Calculated properties

Within GGA-PBEsol, tetragonal ordered MgS0.5Te0.5 (I-42d) is found to have a lowest zone-centre optic mode frequency (negative when imaginary) of 63.40 1/cm, an average κ_L at room temperature of 6.388 W/mK, a κ_lat ⊥ c at room temperature of 6.476 W/mK, a c-axis lattice thermal conductivity at room temperature of 6.213 W/mK and an average κ_L at room temperature (isotopically pure) of 6.593 W/mK. orthorhombic Bi2O6Te (Ccce) was studied in r²SCAN, where its lowest zone-centre optic mode frequency (negative when imaginary) equals -56.95 1/cm, its average ε_∞ equals 5.459 and its orientationally averaged refractive index in the long-wavelength limit equals 2.337. rhombohedral ClNaPbSe (R3m) was studied in PET-OMat-S (machine-learned potential), where its lowest zone-centre optic mode frequency (negative when imaginary) equals 68.70 1/cm, its average κ_L at room temperature equals 0.824 W/mK, its κ_lat ⊥ c at room temperature equals 0.940 W/mK, its c-axis lattice thermal conductivity at room temperature equals 0.592 W/mK and its average κ_L at room temperature (isotopically pure) equals 0.825 W/mK. trigonal Al4N3Sb (P3m1) (external pressure of 3 GPa) was studied in r²SCAN, where its lowest zone-centre optic mode frequency (negative when imaginary) equals 31.51 1/cm. RbYRuH6 (F-43m) was studied in PBE0, where its lowest zone-centre optic mode frequency (negative when imaginary) equals 56.29 1/cm. Within PET-MAD-S 1.6 (machine-learned potential), monoclinic Al2AsIn2N3 (Pm) is found to have a lowest zone-centre optic mode frequency (negative when imaginary) of 67.86 1/cm. cubic IrMgRhZr (F-43m) (with the lattice vectors of MgTiIrRh) was studied in GGA-PBEsol, where its lowest zone-centre optic mode frequency (negative when imaginary) equals 190.2 1/cm, its electron-phonon interaction constant lambda equals 0.057 and its electron MFP at room temperature equals 47.88 nm. BaSrPt2Ge6 (Amm2) (-1.5% uniaxial strain along [001], other dimensions held) was studied in PET-MAD-S 1.6 (machine-learned potential), where its lowest zone-centre optic mode frequency (negative when imaginary) equals 68.64 1/cm.